Simulation summary

According to r²SCAN, AgCu4Sm (F-43m) has a cell volume of 363.6 Å³, a number of atoms in the cell of 24 and a volume per atom of 15.15 Å³.
At the GGA-PBE level, Ag3In3Zn2 (P-6m2) shows a cell volume of 161.8 Å³ and a number of atoms in the cell of 8.
At the r²SCAN level, ZrPd2Cu (I4/mmm) shows a cell volume (8 atoms) of 124.0 Å³.
At the SevenNet-l3i5 (machine-learned potential) level, Hg3MgS2Se2 (R3m) shows a cell volume (hexagonal axes) of 670.6 Å³, a number of formula units Z of 3 and a volume per atom of 27.94 Å³.